| Compound | Space group | Functional | Result |
|---|---|---|---|
| Sr2AgSn6 | Amm2 | DFT-r2SCAN | unscreened free-carrier plasma energy ħω_p 4.59 eV; minimum unscreened ħω_p over polarizations 1.51 eV; lowest plasmon excitation energy 12.31 eV; plasmonic quality factor −ε_1/ε_2 at 633 nm 0.23; opaque-surface solar absorptance α_sol 35 %; visible light transmission (VLT) through a 10 nm film 27 % |
| Bi2CuPtO6 | P21/c | r²SCAN+U | heat of formation -1.0 eV/atom |